{"compound": "Ru₂Ir", "space_group": "C2/m, no. 12", "method": "PET-OMAD-S (machine-learned potential)", "unit cell volume [Å³]": 162.4, "number of formula units Z": 4}
{"compound": "CuAu2BiIn", "space_group": "P3m1", "method": "DFT-PBEsol", "cell volume V (5 atoms) [Å³]": 102.9}
{"compound": "TaC", "space_group": "P6₃/mmc, no. 194", "method": "DFT-r2SCAN", "unit cell volume (Z = 4) [Å³]": 90.88}
{"compound": "La₂AcBC₂N", "space_group": "Cmcm, no. 63", "method": "DFT-r2SCAN", "conventional cell volume [Å³]": 517.2, "number of formula units Z": 4}
{"compound": "RbNiFeF₆", "space_group": "P6̄m2, no. 187", "method": "DFT-r2SCAN", "cell volume [Å³]": 279.0, "number of formula units Z": 2, "volume per atom [Å³]": 15.50}
{"compound": "YAu₃", "space_group": "Pmmn, no. 59", "method": "DFT (LDA)", "unit-cell volume [Å³]": 148.7, "number of atoms in the cell": 8}
{"compound": "AlTaO₄", "space_group": "Cmmm, no. 65", "method": "HISS", "unit cell volume [Å³]": 122.1, "number of formula units Z": 2}
{"compound": "Ca₂GaSnN₃", "space_group": "P2₁/c, no. 14", "method": "DFT-r2SCAN", "conventional cell volume (Z = 4) [Å³]": 416.1, "volume per atom [Å³]": 14.86}
{"compound": "ZrNbCN", "space_group": "R3m, no. 160", "method": "PET-OMat-S (machine-learned potential)", "cell volume V (hexagonal axes, Z = 3) [Å³]": 142.5}
{"compound": "MgTi₂C", "space_group": "P6₃/mmc, no. 194", "method": "DFT-r2SCAN", "unit cell volume [Å³]": 123.7, "number of formula units Z": 2}
{"compound": "fcc Pt", "method": "GFN1-xTB (tight binding)", "unit cell volume [Å³]": 69.13, "number of atoms in the cell": 4}
{"compound": "MnCrGeO₆", "space_group": "Pm, no. 6", "method": "r²SCAN+U", "conventional cell volume (Z = 2) [Å³]": 168.7}
{"compound": "Mn₂Ga", "space_group": "P6₃/mmc, no. 194", "method": "DFT-r2SCAN", "volume of the conventional unit cell (Z = 2) [Å³]": 87.84}
{"compound": "Li₂PbGeSe₄", "space_group": "I4̄2m, no. 121", "method": "SevenNet-l3i5 (machine-learned potential)", "unit cell volume (Z = 2) [Å³]": 396.5}
{"compound": "AlBNSb", "space_group": "P-6m2", "method": "r²SCAN+D3(BJ)", "unit-cell volume [Å³]": 79.56, "number of formula units Z": 1, "volume per atom [Å³]": 19.89}
{"compound": "LiCu₃TiS₄", "space_group": "P4̄3m, no. 215", "method": "RPBE", "cell volume V [Å³]": 175.1, "number of atoms in the cell": 9}
{"compound": "Al4C2Ge", "space_group": "R3m", "method": "PET-MAD-S 1.6 (machine-learned potential)", "unit cell volume (hexagonal axes, Z = 3) [Å³]": 293.8, "volume per atom [Å³]": 13.99}
{"compound": "In2Ga2AsSb3", "space_group": "R-3m", "method": "SevenNet-0 (machine-learned potential)", "unit cell volume (hexagonal axes) [Å³]": 607.0, "number of formula units Z": 3}
{"compound": "FeGeSi₃₀", "space_group": "P1, no. 1", "method": "DFT-r2SCAN", "cell volume V [Å³]": 641.3, "number of atoms in the cell": 32}
{"compound": "NbAs₂", "space_group": "P6₄22, no. 181", "method": "DFT-PBEsol", "conventional cell volume [Å³]": 147.6, "number of atoms in the cell": 9}
{"compound": "CSi2", "space_group": "Imm2", "method": "Tersoff (force field)", "cell volume [Å³]": 151.2, "number of atoms in the cell": 12}
{"compound": "Ca₂FeO₃", "space_group": "P3̄m1, no. 164", "method": "SevenNet-0 (machine-learned potential)", "volume of the unit cell (Z = 1) [Å³]": 76.07}
{"compound": "CaSrZrSnO6", "space_group": "P4/mmm", "method": "DFT-PBEsol", "unit-cell volume (20 atoms) [Å³]": 272.0}
{"compound": "NpBe₁₃", "space_group": "Fm3̄c, no. 226", "method": "DFT-r2SCAN", "unit cell volume [Å³]": 1074, "number of formula units Z": 8, "volume per atom [Å³]": 9.590}